{"formula": "AgPdSbS3", "sg": "P2_12_12_1, #19", "xc": "r²SCAN", "convex hull distance ΔE_hull [meV per atom]": 1, "cohesive energy [eV atom⁻¹]": 3.39, "density [g cm⁻³]": 5.28, "formation energy per atom including spin-orbit coupling [eV atom⁻¹]": -0.326}
{"formula": "BaFe2O(BO3)2", "sg": "R32, #155", "xc": "r2SCAN+U", "convex hull distance ΔE_hull [meV per atom]": 61, "density [g cm⁻³]": 3.26}
{"formula": "barium bismuth iron oxide Ba3BiFe2O8", "sg": "P-3m1, #164", "xc": "r2SCAN+U", "convex hull distance ΔE_hull [meV per atom]": 74, "density [g cm⁻³]": 6.11, "formation energy per atom including spin-orbit coupling [eV atom⁻¹]": -2.158}
{"formula": "Sn4(C2O4)(PO4)2", "sg": "P2_1/c, #14", "xc": "r²SCAN", "convex hull distance ΔE_hull [meV per atom]": 112, "cohesive energy [eV atom⁻¹]": 5.19, "density [g cm⁻³]": 4.04, "formation energy per atom including spin-orbit coupling [eV atom⁻¹]": -1.724}
{"formula": "BaSi(PO4)2", "sg": "R-3m", "xc": "r²SCAN", "convex hull distance ΔE_hull [meV per atom]": 106, "cohesive energy [eV atom⁻¹]": 5.74, "density [g cm⁻³]": 3.80}
{"formula": "CdIn4Sb4Se", "sg": "R3m, #160", "xc": "r2SCAN+rVV10", "convex hull distance ΔE_hull [meV per atom]": 18, "cohesive energy [eV atom⁻¹]": 2.87, "density [g cm⁻³]": 5.64, "formation energy per atom including spin-orbit coupling [eV atom⁻¹]": -0.290}
{"formula": "Bi6MoO12", "sg": "R-3", "xc": "r²SCAN", "convex hull distance ΔE_hull [meV per atom]": 31, "cohesive energy [eV atom⁻¹]": 4.29, "density [g cm⁻³]": 8.75, "formation energy per atom including spin-orbit coupling [eV atom⁻¹]": -1.331}
{"formula": "lanthanum beryllium oxide La2Be2O5", "sg": "C2/c, #15", "xc": "r²SCAN", "convex hull distance ΔE_hull [meV per atom]": 10, "cohesive energy [eV atom⁻¹]": 6.66, "density [g cm⁻³]": 6.07, "expt.": "density 6.061 g/cm³ (monoclinic, single crystal)"}
{"formula": "Al2TeSCl2", "sg": "Cm, #8", "xc": "r2SCAN+rVV10", "convex hull distance ΔE_hull [meV per atom]": 59, "cohesive energy [eV atom⁻¹]": 3.88, "density [g cm⁻³]": 2.83, "formation energy per atom including spin-orbit coupling [eV atom⁻¹]": -1.262}
{"formula": "C5H4Br13Cu5N", "sg": "P-1, #2", "xc": "r2SCAN+rVV10", "convex hull distance ΔE_hull [meV per atom]": 113, "cohesive energy [eV atom⁻¹]": 3.55, "density [g cm⁻³]": 4.09}
{"formula": "CeSbBr6", "sg": "C2/m", "xc": "r2SCAN+rVV10", "convex hull distance ΔE_hull [meV per atom]": 82, "cohesive energy [eV atom⁻¹]": 3.35, "density [g cm⁻³]": 4.43, "formation energy per atom including spin-orbit coupling [eV atom⁻¹]": -1.334}
{"formula": "K5Na3Cl8", "sg": "R-3m", "xc": "r2SCAN+rVV10", "convex hull distance ΔE_hull [meV per atom]": 24, "cohesive energy [eV atom⁻¹]": 3.37, "density [g cm⁻³]": 2.11}